According to r2SCAN meta-GGA, Be31InPTe31 (space group P1, #1) has a calculated bandgap of 2.2 eV.

At the r2SCAN meta-GGA level, BInO2 (space group P41, #76) shows a G of 14.5 GPa, an elastic modulus (E) of 35.9 GPa, a Poisson ratio (ν) of 0.24, a mass per unit volume of 4.30 g/cc, a bulk modulus of 17.9 GPa and a universal elastic anisotropy index of 2.4.

At the r²SCAN+rVV10 level, La2NiSi3 (space group Pmm2, #25) shows a V/N of 21 Å^3/atom.

At the r2SCAN meta-GGA level, Al2CaO10Si3 (space group Cc, #9) shows an elastic constant C46 of 13.3 GPa.

At the r2SCAN meta-GGA level, NbO20Ta3V4 (space group Pm, #6) shows a calculated bandgap of 2.5 eV.

At the r2SCAN meta-GGA level, MnPt5Zn4 (space group P4/mmm, #123) shows an EFG Vzz (Mn) of -2.32 ×10²¹ V/m², a Mn quadrupolar asymmetry parameter ηQ of 0.00, a Mn NQCC (absolute value) of 18.5 MHz and a Mn NQR frequency ν_NQR (highest line) of 5.56 MHz.

At the r²SCAN+U level, FeO4Ti (space group I-4m2, #119) (remark: metallic, and in good metals electrons carry most of the heat) shows a Pugh ratio (K/G) of 2.64, a longitudinal acoustic velocity of 7.79 km s⁻¹, a shear sound velocity of 3.91 km s⁻¹, a Debye velocity of 4.38 km s⁻¹, a θ_Debye of 583 K and a κL,min of 1.7 W/(m·K).

According to r2SCAN meta-GGA, GeTi5 (space group C2/m, #12) has a mass per unit volume of 5.21 g/cc, a decomposition energy (negative if stable) of 81 meV/atom, a cohesive energy of 4.80 eV atom⁻¹ and an electronic density of states at the Fermi level N(EF) of 1.01 per eV per atom.